α-YSF (P4/nmm, tetragonal), sulfur-on-fluorine antisite, at the allowed chemical potentials that minimize its formation energy; r2SCAN with HSE06 band edges (remark: further charges may be stable); formation energy with Fermi level in mid gap: 1.80 eV
ZnSr₂O₃ (Pnma, orthorhombic), hydrogen interstitial, at the allowed chemical potentials that minimize its formation energy; r2SCAN with HSE06 band edges; formation energy with Fermi level in mid gap: 0.66 eV
InF₃ (R3̄c, rhombohedral), tin at the indium position, at the allowed chemical potentials that minimize its formation energy; r2SCAN with HSE06 band edges (remark: further charges may be stable); formation energy with Fermi level in mid gap: -1.67 eV
ordered CuGa₀.₅Al₀.₅Te₂ (I4̄, tetragonal), magnesium at the gallium position, at the allowed chemical potentials that minimize its formation energy; r2SCAN+rVV10 with HSE06 band edges; formation energy with Fermi level in mid gap: -0.06 eV
Cu₂SiTe₃ (Cc, monoclinic), silicon-on-tellurium antisite, Wyckoff position 4a at (0.38, 0.08, 0.13), chemical potentials most favourable to the defect; r2SCAN+rVV10 with HSE06 band edges (remark: further charges may be stable); formation energy with Fermi level in mid gap: 0.89 eV
LiVO₅Te (P2₁2₁2₁, orthorhombic), magnesium at the lithium position, at the allowed chemical potentials that minimize its formation energy; r2SCAN with HSE06 band edges; formation energy with Fermi level in mid gap: -0.18 eV
CaMg3(CO3)4 (R32), Li on Ca's site, in the growth that favours it most; r2SCAN with HSE06 band edges (remark: further charges may be stable); formation energy with Fermi level in mid gap: -0.55 eV
ScSbTe3 (Pnma), Mg on Sc's site, in the growth that favours it most; r2SCAN+rVV10 with HSE06 band edges; formation energy with Fermi level in mid gap: 0.21 eV
Ca₃SbBO₃ (P6₃/mmc, hexagonal), lanthanum at the calcium position, 2b (0 0 0.25), allowed μi giving the lowest defect E_form; r2SCAN with HSE06 band edges (remark: further charges may be stable); formation energy with Fermi level in mid gap: 0.51 eV
Sm₂O₂CN₂ (P3̄m1, trigonal), zirconium at the samarium position, at the allowed chemical potentials that minimize its formation energy; r2SCAN with HSE06 band edges; formation energy with Fermi level in mid gap: 0.52 eV
In₂SrP₂ (P6₃/mmc, hexagonal), sulfur at the phosphorus position, at the allowed chemical potentials that minimize its formation energy; r2SCAN+rVV10 with HSE06 band edges (remark: further charges may be stable); formation energy with Fermi level in mid gap: 1.38 eV